With SevenNet-l3i5 (machine-learned potential), we obtain for ZrTi3Se8 (space group P-4m2) a volume of the unit cell of 285.5 Å³ and a number of formula units Z of 1.
With r2SCAN, we obtain for Al3C (space group R-3m) a cell volume (hexagonal axes) of 159.6 Å³, a number of formula units Z of 3 and a volume per atom of 13.30 Å³.
Calculations on CdMoN2 (space group P6_3mc) with PBEsol yield a cell volume of 93.90 Å³ and a number of atoms in the cell of 8.
With r2SCAN, we obtain for VMn2Ga (space group Fm-3m) (remark: doubtful) a cell volume V (16 atoms) of 221.6 Å³.